Simulation summary

LDA gives Al8Ag2Ni2W3Ru (Fmmm) an electronic density of states near the Fermi level (within about 0.4 eV) of 0.443 states/eV per atom.
PBEsol predicts that tetragonal GeO2 has a speed of sound (shear waves, polycrystal) of 4.659 km/s and a Debye temperature (elastic) of 729.6 K. In experiments on it, the transverse speed of sound is 4.902 km/s (rutile, 293 K, Hill average of single-crystal elastic constants, ultrasonic pulse) and the Debye temperature is 870 K (tetragonal).